1. moganite (SiO2): MACE-MPA-0 (machine-learned potential) conventional cell volume (Z = 12) 495.2 Å³, volume per atom 13.75 Å³
2. cubic K2CaOsO6 (potassium calcium osmium oxide) (space group Fm-3m, cubic): r2SCAN meta-GGA conventional cell volume 571.2 Å³, number of formula units Z 4, volume per atom 14.28 Å³
3. tetragonal intermetallic VCu2 (space group I4/mmm, tetragonal): r2SCAN meta-GGA cell volume V (Z = 2) 73.62 Å³
4. tetragonal MnAu2GeSe4 (space group I-42m, tetragonal): HSE06 hybrid DFT volume of the conventional unit cell (Z = 2) 406.8 Å³, volume per atom 25.43 Å³
5. monoclinic C8H4F2O2 (space group C2/c, monoclinic): DFT-LDA (remark: doubtful: it relaxed to a cell whose proportions differ from the given one's by over 8%) unit-cell volume 652.0 Å³, number of formula units Z 4
6. cubic intermetallic CoTi (space group Pm-3m, cubic): GGA-PBEsol unit-cell volume (2 atoms) 25.33 Å³
7. trigonal Mn6Co5Ge (manganese cobalt germanide) (space group P3m1, trigonal): r2SCAN meta-GGA cell volume V (Z = 1) 143.4 Å³
8. rhombohedral TaSb25Se40 (space group R3, rhombohedral): r2SCAN+rVV10 unit cell volume (hexagonal axes, Z = 3) 5997 Å³, volume per atom 30.29 Å³
9. zeta-Fe2N-type V2C: r2SCAN meta-GGA volume of the conventional unit cell 129.5 Å³, number of formula units Z 4
10. monoclinic WTl2Br4Cl2 (space group C2/m, monoclinic): r2SCAN+U+rVV10 unit-cell volume (18 atoms) 521.3 Å³
11. cubic InNiF3 (indium nickel fluoride) (space group Pm-3m, cubic): PET-OMat-S (machine-learned potential) unit cell volume 70.83 Å³, number of atoms in the cell 5, volume per atom 14.17 Å³
12. monoclinic V7S12 (vanadium sulfide) (space group C2/m, monoclinic): r2SCAN meta-GGA cell volume V 811.3 Å³, number of atoms in the cell 38
13. rhombohedral Y4Ti3SnO14 (yttrium titanium tin oxide) (space group R-3m, rhombohedral): GGA-PBE unit cell volume (hexagonal axes) 813.1 Å³, number of formula units Z 3
14. SrThN2 (space group R-3m): r2SCAN meta-GGA unit-cell volume (hexagonal axes, Z = 3) 219.5 Å³
15. SrSm2Al2O7 (space group I4/mmm): r2SCAN meta-GGA volume of the unit cell 274.3 Å³, number of formula units Z 2
16. cubic Tl3TaTe4 (thallium tantalum telluride) (space group I-43m, cubic): r2SCAN+rVV10 unit-cell volume 571.8 Å³, number of atoms in the cell 16
17. monoclinic Sc3InN4 (scandium indium nitride) (space group P2/m, monoclinic): GGA-PBE unit cell volume 190.8 Å³, number of formula units Z 2
18. tetragonal WBaO4: r2SCAN meta-GGA volume of the unit cell 403.9 Å³, number of atoms in the cell 24, volume per atom 16.83 Å³
19. rhombohedral MoCoSi4 (molybdenum cobalt silicide) (space group R-3m, rhombohedral): GGA-PBE unit cell volume (hexagonal axes) 257.7 Å³, number of atoms in the cell 18, volume per atom 14.32 Å³
20. cubic Sc3Sb (scandium antimonide) (space group Pm-3m, cubic): r2SCAN meta-GGA conventional cell volume (4 atoms) 91.12 Å³
21. cubic intermetallic CoHf2 (space group Fm-3m, cubic): SevenNet-0 (machine-learned potential) volume of the conventional unit cell 237.0 Å³, number of atoms in the cell 12
22. defect chalcopyrite In2ZnTe4: GGA-PBE unit cell volume (14 atoms) 492.7 Å³, volume per atom 35.19 Å³
23. hexagonal Sc2MgGeO6 (space group P-6m2, hexagonal): GGA-PBEsol cell volume V 110.8 Å³, number of formula units Z 1
24. orthorhombic ordered Sr2Sb0.5As0.5 (space group Cmcm, orthorhombic): GGA-PBEsol unit cell volume 813.7 Å³, number of atoms in the cell 24
25. NbCuTe2 (space group P21/m): r2SCAN meta-GGA unit cell volume (Z = 2) 181.5 Å³
26. tetragonal intermetallic NbAu8 (space group I4/mmm, tetragonal): r2SCAN meta-GGA volume of the unit cell 317.2 Å³, number of atoms in the cell 18
27. Mg5S3Se2 (space group Cm): SevenNet-0 (machine-learned potential) cell volume V (20 atoms) 492.0 Å³, volume per atom 24.60 Å³
28. orthorhombic Ni6GeSi5 (space group Pmm2, orthorhombic): GFN1-xTB (tight binding) (remark: doubtful: it relaxed to a cell whose proportions differ from the given one's by over 8%) unit cell volume 160.2 Å³, number of formula units Z 1
29. orthorhombic intermetallic Nb6Cr2Sn (space group Imm2, orthorhombic): PET-MAD-S 1.6 (machine-learned potential) volume of the unit cell 305.7 Å³, number of formula units Z 2
30. TlY(AsO4)2 (space group I-4m2): r2SCAN meta-GGA unit-cell volume 314.9 Å³, number of atoms in the cell 24
31. Cd2Mg4S5Se (space group P3m1): r2SCAN meta-GGA unit cell volume (12 atoms) 289.2 Å³, volume per atom 24.10 Å³
32. half-Heusler CoTiAs: r2SCAN meta-GGA volume of the unit cell (12 atoms) 172.5 Å³